{"compound": "orthorhombic Bi3Ca7O2", "space_group": "Cmmm", "method": "vdW-DF-cx", "cell volume (Z = 2) [Å³]": 579.8, "volume per atom [Å³]": 24.16}
{"compound": "tetragonal Pr4O4TeSe", "space_group": "P4/mmm", "method": "r²SCAN", "cell volume [Å³]": 211.0, "number of atoms in the cell": 10}
{"compound": "orthorhombic GaInTe5", "space_group": "Cmc2_1", "method": "rev-vdW-DF2", "cell volume (28 atoms) [Å³]": 933.1}
{"compound": "In2B2AlSb5", "space_group": "C2221", "method": "GGA-PBEsol", "cell volume (40 atoms) [Å³]": 1045}
{"compound": "CuTlF4", "space_group": "R-3m", "method": "SevenNet-l3i5 (machine-learned potential)", "cell volume (hexagonal axes) [Å³]": 250.4, "number of atoms in the cell": 18, "volume per atom [Å³]": 13.91}
{"compound": "HfTiZr2S8", "space_group": "C222", "method": "GFN1-xTB (tight binding)", "cell volume (24 atoms) [Å³]": 556.1}
{"compound": "tetragonal AuPt5", "space_group": "P4/mmm", "method": "DFT-LDA", "cell volume (6 atoms) [Å³]": 90.45}
{"compound": "orthorhombic Zr2FeKO6", "space_group": "Amm2", "method": "PET-OMat-S (machine-learned potential)", "remark": "not the ground state", "cell volume (20 atoms) [Å³]": 289.8}
{"compound": "hexagonal GaMgLa", "space_group": "P6_3/mmc", "method": "r2SCAN+D3(BJ)", "cell volume (6 atoms) [Å³]": 152.8, "volume per atom [Å³]": 25.47}
{"compound": "tetragonal Al2Rh5Mn", "space_group": "P4/mmm", "method": "r²SCAN", "cell volume (8 atoms) [Å³]": 109.0, "volume per atom [Å³]": 13.63}
{"compound": "Cu3SSe2", "space_group": "Cmcm", "method": "MACE-MPA-0 (machine-learned potential)", "cell volume [Å³]": 458.5, "number of atoms in the cell": 24, "volume per atom [Å³]": 19.11}
{"compound": "cubic Pt4ZrBa", "space_group": "F-43m", "method": "GGA-PBEsol", "cell volume [Å³]": 452.0, "number of atoms in the cell": 24}